Computed values

cubic Fr2MgFeC6N6 (space group Fm-3m) by r2SCAN -> m*_DOS (electrons) 7.4 m_0, effective density of states in the conduction band at 300 K 5e+20 cm^-3, gap to the next-higher conduction band 0.00 eV, effective mass of a hole (m*_h) 3.5 m_0, hole DOS effective mass 13 m_0, hole effective density of states (Nv) at 300 K 1.2e+21 cm^-3
TiSb on 3C-SiC(001) by r2SCAN -> specific interfacial energy 1.95 J/m2
corundum (alumina), Zn(Al)-Ca(Al) associate by r2SCAN -> acceptor ionization energy (0/-1) 0.59 eV, (-1/-2) double acceptor level above the valence band 1.43 eV
NbIr(100)/TaTe4(110) stack by r2SCAN+rVV10 -> W_sep 2.24 J/m2, shortest distance across the interface 2.79 Å, contact potential difference Φ(NbIr) − Φ(TaTe4) 0.102 eV